DFT results

USc2C3 (Immm) by r2SCAN → unit cell volume 165.2 Å³, number of atoms in the cell 12
IrCo₂Cu₂Al₅ (C2/m, no. 12) by MACE-MPA-0 (machine-learned potential) → unit cell volume 274.9 Å³, number of atoms in the cell 20
CaRhP (P63/mmc) by r2SCAN → conventional cell volume (Z = 2) 117.1 Å³
Co₃CuAl₄ (P2/m, no. 10) by PBEsol → volume of the unit cell 95.49 Å³, number of formula units Z 1, volume per atom 11.94 Å³
InGaBN₃ (Imm2, no. 44) by PET-OMat-S (machine-learned potential) → unit cell volume 128.8 Å³, number of formula units Z 2
Ca₄LaY₃Zn₄ (Cm, no. 8) by r2SCAN → conventional cell volume (24 atoms) 692.4 Å³
LiTaH₄ (I4₁/amd, no. 141) by r2SCAN → cell volume V 177.4 Å³, number of formula units Z 4
TiAl (P6̄m2, no. 187) by EAM (force field) → unit cell volume 35.23 Å³, number of formula units Z 1, volume per atom 17.61 Å³
PtSi₂P₄ (P2/m, no. 10) by r2SCAN+rVV10 → volume of the conventional unit cell (14 atoms) 265.6 Å³, volume per atom 18.97 Å³
AgPt₇ (Fm3̄m, no. 225) by GFN1-xTB (tight binding) → unit-cell volume 552.0 Å³, number of atoms in the cell 32
Mg₂Ni₂Al (Immm, no. 71) by EAM (force field) (remark: doubtful: it relaxed to a cell whose proportions differ from the given one's by over 8%) → volume of the conventional unit cell (Z = 2) 177.1 Å³
HfPb₂GeO₈ (Cmm2, no. 35) by PBEsol → volume of the unit cell (Z = 2) 298.6 Å³
Ga₂Te₅ (I4/m, no. 87) by r2SCAN+rVV10 → conventional cell volume 439.6 Å³, number of formula units Z 2
Ti₃NbNi₂ (P4/mmm, no. 123) by BEEF-vdW → conventional cell volume 89.94 Å³, number of formula units Z 1
Rb₂HgSe₂ (I4/mmm, no. 139) by LDA → volume of the unit cell 385.1 Å³, number of atoms in the cell 10, volume per atom 38.51 Å³
CsAsSe₃ (P2₁/c, no. 14) by r2SCAN+rVV10 → volume of the conventional unit cell 678.0 Å³, number of atoms in the cell 20, volume per atom 33.90 Å³